First-principles data

With r2SCAN meta-GGA, we obtain for GdPt3 (space group Pm-3m) a volume of the unit cell of 69.89 Å³ and a number of formula units Z of 1.
Calculations on Sc2GeSe4 (space group P-1) with r2SCAN meta-GGA yield a unit-cell volume of 340.0 Å³ and a number of atoms in the cell of 14.
Calculations on Rh7Pt (space group Fm-3m) with r2SCAN meta-GGA yield a volume of the unit cell (Z = 4) of 445.2 Å³.
With HSE06 hybrid DFT, we obtain for MgIrO4 (space group P2/c) a cell volume V (12 atoms) of 129.6 Å³.
With r2SCAN+rVV10, we obtain for Na4SnSb3 (space group Fmm2) a cell volume (Z = 4) of 834.2 Å³ and a volume per atom of 26.07 Å³.
With r2SCAN meta-GGA, we obtain for RbBiO3 (space group Pm-3m) a unit-cell volume of 76.50 Å³ and a number of atoms in the cell of 5.
With SCAN, we obtain for SrCdO2 (space group P4/mmm) a cell volume V of 62.59 Å³, a number of formula units Z of 1 and a volume per atom of 15.65 Å³.
With PET-OMat-S (machine-learned potential), we obtain for W3NbGeSi7 (space group Cm) a cell volume V (24 atoms) of 340.0 Å³.
Calculations on Sr3Ti2ZrO9 (space group P4/mmm) with DFT (PBE) yield a unit-cell volume (Z = 1) of 195.6 Å³.
With r2SCAN meta-GGA, we obtain for CaIr2Sn2 (space group P4/nmm) a unit cell volume of 214.3 Å³, a number of atoms in the cell of 10 and a volume per atom of 21.43 Å³.
Calculations on Tl2I4O3 (space group P-1) with r2SCAN+rVV10 yield a cell volume V (18 atoms) of 511.4 Å³ and a volume per atom of 28.41 Å³.
Calculations on ZrSiC2 (space group P3m1) with MACE-MPA-0 (machine-learned potential) yield a unit cell volume (Z = 1) of 53.72 Å³.